Al₂Mg₃Pd₄ (P3̄m1, No. 164) was studied in r2SCAN, where its DOS at EF equals 0.35 per eV per atom.
Within r2SCAN, AgZn₃ (Imm2, No. 44) is found to have a DOS at EF of 0.21 per eV per atom.